NiIr5 (space group Amm2) by r2SCAN meta-GGA => elastic stiffness C11 595 GPa, elastic stiffness C12 226 GPa, elastic stiffness C13 237 GPa, elastic stiffness C22 603 GPa, elastic stiffness C23 204 GPa, elastic stiffness C33 554 GPa
NbAu (space group P4/mmm) by r2SCAN meta-GGA => DOS at the Fermi level 0.75 per eV per atom
La3Zn2Sb3O14 (space group R-3m) by r2SCAN meta-GGA => Sb NQCC (absolute value) 203 MHz, highest nuclear quadrupole resonance frequency of antimony 60.8 MHz
Ba2PdPt3As4 (space group P-4m2) by r2SCAN meta-GGA => density of states at the Fermi level with spin-orbit coupling 0.58 per eV per atom
Tl2ZnPu3O12 (space group P-1) by r2SCAN+U => E_hull 222 meV atom⁻¹, density 7.45 g/cm3
Zr2CoPd3Ge3 (space group Amm2) by HSE06 hybrid DFT => ΔEf -0.64 eV/atom
La4Al3GaO12 (space group P-1) by r2SCAN meta-GGA => V/N 11.1 Å3/atom
YNi2Ga2 (space group I4/mmm) by r2SCAN meta-GGA => ωp 4.80 eV, √⟨v_F²⟩ 5.12 ×10⁵ m/s, resistivity–mean free path product (ρλ) 11.9 ×10⁻¹⁶ Ω m², lowest Drude plasma frequency 4.79 eV, Drude plasma energy (maximum over directions) 4.80 eV, ρ0λ along the best axis 11.4 ×10⁻¹⁶ Ω m²
GdVO3 (space group P-1) by r2SCAN+U shifted to the HSE06 gap => E_onset (direct absorption, α = 1/μm) 2.96 eV, theoretical offset of the absorption onset above the band gap 0.07 eV, E_onset (direct absorption, α = 10/μm) 3.24 eV, 589 nm absorption coefficient due to k-conserving transitions 0.00 per μm, theoretical maximum power conversion efficiency of a 0.5 μm thick solar cell from direct absorption 4.6 %
Y3Rh8Zn (space group R3m) by r2SCAN meta-GGA => ωp 3.35 eV, √⟨v_F²⟩ 3.39 ×10⁵ m/s, resistivity–mean free path product (ρλ) 16.4 ×10⁻¹⁶ Ω m², lowest Drude plasma frequency 3.06 eV, Drude plasma energy (maximum over directions) 3.48 eV, ρ0λ along the best axis 15.0 ×10⁻¹⁶ Ω m²
FeGa2Si (space group P63/mmc), biaxial ε∥ = -3.6%, (0001) plane by HSE06 hybrid DFT => V/N 12.6 Å3/atom
AgGeSiP3 (space group Cm) by r2SCAN meta-GGA => Pugh's ratio B/G 2.07, compressional wave velocity 5.84 km/s, transverse wave speed cT 3.16 km/s, Debye-averaged speed of sound 3.53 km/s, Debye temperature θD 386 K, theoretical minimum κL 0.92 W m-1 K-1
orthorhombic rhodium monogermanide by r2SCAN meta-GGA => density 9.65 g/cm3, energy above the convex hull of competing phases -58 meV atom⁻¹, cohesive energy Ec 5.22 eV/atom, total density of states (TDOS) at EF 0.46 per eV per atom; vs measured: density 9.7 g/cm³ (orthorhombic)
CuSbS (space group Pnma) by r2SCAN+rVV10 => density 5.43 g/cm3, energy above the convex hull of competing phases 49 meV atom⁻¹, cohesive energy Ec 3.51 eV/atom
copper monoxide (CuO) (space group Pca21), with the lattice vectors of SnO by r2SCAN meta-GGA => average DOS within approximately ±0.4 eV of the Fermi level 0.377 states/eV per atom, electron spin polarization in an energy window around EF -47.04 %, highest spin moment of any atom 0.540 Bohr magnetons; vs measured: unstrained CuO (C2/c): ordered moment 0.65 μB (for Cu)
PH2F3 (space group Cmc21) by r2SCAN+rVV10 shifted to the HSE06 gap => E_onset (direct absorption, α = 1/μm) 8.63 eV, theoretical offset of the absorption onset above the band gap 0.07 eV, E_onset (direct absorption, α = 10/μm) 9.27 eV, 589 nm absorption coefficient due to k-conserving transitions 0.00 per μm, theoretical maximum power conversion efficiency of a 0.5 μm thick solar cell from direct absorption 0.0 %
Y5ScAl6 (space group Immm) by r2SCAN meta-GGA (remark: metallic, and in good metals electrons carry most of the heat) => Pugh's ratio B/G 1.84, compressional wave velocity 5.43 km/s, transverse wave speed cT 3.05 km/s, Debye-averaged speed of sound 3.39 km/s, Debye temperature θD 357 K, theoretical minimum κL 0.80 W m-1 K-1
yttrium iron garnet (Y3Fe5O12) by DFT (PBEsol) => longitudinal sound speed cl 6.86 km/s, shear wave velocity 3.58 km/s, Debye temperature θD 529 K; vs measured: longitudinal speed of sound 7.2 km/s (garnet), transverse speed of sound 3.87 km/s (garnet, single crystal), Debye temperature 385 K (garnet, powder, Fe at octahedral 16a site, from recoil-free fraction, Mössbauer absorption area)
Sc4Ni2RhGa (space group R-3m) by r2SCAN meta-GGA => K0 113 GPa
ZrCuSiAs (space group P4/nmm) by HSE06 with spin–orbit coupling => 300 K conductivity-to-relaxation-time ratio (undoped) 250 ×10¹⁸ per Ω m s, 600 K conductivity-to-relaxation-time ratio (undoped) 250 ×10¹⁸ per Ω m s, 900 K conductivity-to-relaxation-time ratio (undoped) 240 ×10¹⁸ per Ω m s
MgScO(BO3) (space group Pmc21) by r2SCAN meta-GGA => 3d-projected electron count per Sc site in the occupied bands 1.2, Sc 3d-band center vs. VBM (occupied states) -2.83 eV, 2p-projected electron count per B site in the occupied bands 1.0, B 2p-band center vs. VBM (occupied states) -4.77 eV, 2p-projected electron count per O site in the occupied bands 5.1, O 2p-band center vs. VBM (occupied states) -2.68 eV
Ti8C4O3 (0 1 0) (space group C2/m), outermost layer Ti4C2O, subsurface Ti4C2O2 by r2SCAN meta-GGA => work function φ 3.29 eV
single-layer SnSe/Bi(0001) interface by r2SCAN+rVV10 => unrelaxed interfacial cleavage energy 0.384 J/m2, out-of-plane spacing between the 2D layer and the electrode 3.16 Å, contact work function 4.06 eV, sheet-induced vacuum level shift 0.0696 eV
HfZrTiS6 (space group Cm) by r2SCAN+D3(BJ) (remark: doubtful) => effective mass of electrons 0.78 m₀